HfBi2BaO6 (R3, no. 146) by SCAN → volume of the unit cell (hexagonal axes) 482.9 Å³, number of formula units Z 3, volume per atom 16.10 Å³
beta-HgCu2I4 (I-42m, no. 121) by HSE06+D3 → volume of the unit cell (Z = 2) 433.9 Å³
Fe2Ga (P-3m1) by PET-OMat-S (machine-learned potential) → volume of the unit cell (Z = 1) 37.50 Å³, volume per atom 12.50 Å³
ZnPbTe2 (P3m1, no. 156) by LDA → volume of the unit cell 137.3 Å³, number of atoms in the cell 4, volume per atom 34.33 Å³
Bi2MgBa2F2 (P4/nmm, no. 129) by r2SCAN+rVV10 → volume of the unit cell 392.0 Å³, number of formula units Z 2, volume per atom 28.00 Å³
FeCdF4 (P4/mmm, no. 123) by LDA → volume of the unit cell 67.43 Å³, number of formula units Z 1, volume per atom 11.24 Å³
Y6Ag4AlGa (C2/m) by PBEsol → volume of the unit cell 549.6 Å³, number of formula units Z 2, volume per atom 22.90 Å³
AgBa2LiO4 (I4/mmm, no. 139) by r2SCAN+rVV10 → volume of the unit cell (16 atoms) 252.6 Å³
WAs2 (C2/m, no. 12) by PBEsol → volume of the unit cell (Z = 4) 200.1 Å³, volume per atom 16.68 Å³
PbSn8Si (I-4, no. 82) by PBEsol → volume of the unit cell (Z = 2) 673.8 Å³
orthorhombic CaCl2 (Pnnm, no. 58) by PBEsol → volume of the unit cell 163.1 Å³, number of atoms in the cell 6
GaIn4AsSb4 (R3m) by PET-OMAD-S (machine-learned potential) → volume of the unit cell (hexagonal axes) 967.5 Å³, number of formula units Z 3, volume per atom 32.25 Å³